Calculated properties

r²SCAN+D3(BJ)-ATM run on KReCl6 (R-3) finished: cell volume per atom = 25.3 A^3/atom
PBE0 run on Ca5Ga6O14 (Cmc21) finished: high-frequency dielectric constant = 3.06, lowest zone-center optical phonon frequency = 60 cm⁻¹, frequency of the highest optical mode at the Γ point (LO–TO splitting included) = 808 cm⁻¹
TASK run on AlScGe2O7 (C2) (remark: doubtful) finished: conduction-band effective mass = 0.93 m_0
PBEsol run on Mo2VSi6 (C222) finished: lowest ω_opt(Γ) (< 0 if imaginary) = 183.4 cm⁻¹, electron-phonon coupling parameter = 0.199, 300 K electron mean free path = 8.806 nm
r2SCAN run on Ti4AlCN2 (P63/mmc) finished: unscreened Drude plasma frequency ħω_p = 2.07 eV, lowest unscreened intraband plasma energy over electric-field directions = 1.65 eV, position of the lowest plasmon resonance = 13.87 eV, solar absorptivity of the opaque material = 43 %, VLT (10 nm film) = 21 %, hyperbolic spectral bandwidth Δ(ħω) = 0.00 eV
r2SCAN run on Na4MgSi2Se6 (C2) finished: elastic constant C44 = 17.1 GPa, elastic constant C55 = 22.3 GPa, elastic constant C66 = 20.3 GPa, elastic constant C15 = -0.7 GPa, elastic constant C25 = 2.9 GPa, elastic constant C35 = -0.2 GPa
r²SCAN+U run on Ruddlesden-Popper Sr3Fe2O6(001) surface, O-terminated, with Sr beneath, from the bulk band edges finished: surface electron affinity = 1.97 eV
r²SCAN shifted to the HSE06 gap run on SbB3O6 (C2) finished: optical absorption edge at 1 μm⁻¹ (direct transitions only) = 5.85 eV, theoretical absorption threshold measured from the band-gap energy = 0.53 eV, optical absorption edge at 10 μm⁻¹ (direct transitions only) = 5.88 eV, direct absorption coefficient at 589 nm = 0.00 per μm, ideal solar cell efficiency η (thickness L = 0.5 μm, direct absorption) = 0.0 %